With r2SCAN with HSE06 band edges, we obtain for the O self-interstitial (O_i) in Hf2ON2 (P1, No. 1) a number of unpaired electrons (q = +1) of 1, a number of unpaired electrons (q = 0) of 0.00 and a number of unpaired electrons (q = -2) of 0.00.

Calculations on Bi12AlO20 (I23, No. 197) with r²SCAN yield a volume per atom of 15.6 Å3/atom.

Calculations on CsUSe2 (R-3m) with r2SCAN+rVV10 yield an optical dielectric constant (real part, 633 nm) of 3.9 and an absorptive part ε2 of the complex permittivity for 633 nm light of 0.97.

Calculations on Ge2As2Se5 (P-3m1, No. 164) with rev-vdW-DF2 yield a volume per atom of 22.8 Å3/atom.

With r2SCAN with HSE06 band edges, we obtain for Mg at the Al position (Mg_Al) in La4Al2O9 (P21/c, No. 14) (Wyckoff 4e, fractional coordinates (0.15, 0.19, 0.62), defect formation energy minimized over allowed chemical potentials) (remark: further charges may be stable) a defect formation enthalpy with the Fermi energy at midgap of -0.01 eV.

With r²SCAN, we obtain for TlAgI2 (I4/mcm, No. 140) a high-frequency dielectric constant ε∞ (r2SCAN) of 6.13.

With r²SCAN, we obtain for SrCo2Si2 (Fddd) a Vzz at the Sr nucleus of 5.44 ×10²¹ V/m², an asymmetry parameter of the electric field gradient at Sr of 0.51, a magnitude of the Sr quadrupole coupling constant of 40.1 MHz, a max. NQR freq. (Sr) of 6.54 MHz, a Vzz at the Co nucleus of 2.92 ×10²¹ V/m² and an asymmetry parameter of the electric field gradient at Co of 0.49.

Calculations on BaLaAg2 (P21/m, No. 11) with r²SCAN yield a Vzz at the Ba nucleus of -8.18 ×10²¹ V/m², an asymmetry parameter of the electric field gradient at Ba of 0.95, a magnitude of the Ba quadrupole coupling constant of 46.7 MHz, a max. NQR freq. (Ba) of 26.6 MHz, a Vzz at the La nucleus of 6.07 ×10²¹ V/m² and an asymmetry parameter of the electric field gradient at La of 0.54.

With r2SCAN+rVV10, we obtain for CuMo6Se6 (C2/m, No. 12) a volume-normalized absorption cross section of a small nanosphere in water (400–700 nm) of 6.0 μm²/μm³ and a volume-normalized absorption cross section of a small nanosphere in water (700–1350 nm) of 1.7 μm²/μm³.

Calculations on a neutral Zn vacancy (V_Zn) in Zn(OH)2 (P212121, No. 19) (in the zinc-rich limit) with r²SCAN yield an E_form of 5.75 eV.

With r²SCAN, we obtain for Ca3Ag2F8 (P2/m, No. 10) an ωLO,max of 454 cm-1.

Calculations on YBi2O4I (P4/mmm, No. 123) with r2SCAN+rVV10 yield a magnetization M of 0.00 μB/atom.

Calculations on an Al(110) contact on MgGeP2(100), lattice match 3 with r2SCAN+rVV10 with HSE06 band edges (remark: this method failed a lab check: a barrier's change between two metals on one substrate) yield a Schottky barrier to the conduction band of 1.30 eV and a Schottky barrier to the valence band of 0.782 eV.

With r2SCAN+U, we obtain for Bi2CuMnO6 (C2/m, No. 12) a Vzz at the Bi nucleus of 17.1 ×10²¹ V/m², an asymmetry parameter of the electric field gradient at Bi of 0.44, a magnitude of the Bi quadrupole coupling constant of 174 MHz, a max. NQR freq. (Bi) of 28.5 MHz, a Vzz at the Cu nucleus of -8.79 ×10²¹ V/m² and an asymmetry parameter of the electric field gradient at Cu of 0.07.

With SevenNet-0 (machine-learned potential), we obtain for In3Al2GaSb6 (P31m, No. 157) (remark: without LO-TO splitting) a highest Γ-point phonon frequency of 272 cm-1.

Calculations on the Si(001)–WSi2 interface, with segregated Ti with r2SCAN with HSE06 band edges (remark: this method failed its lab check) yield a Schottky barrier to the conduction band of 0.44 eV and a Schottky barrier to the valence band of 0.68 eV.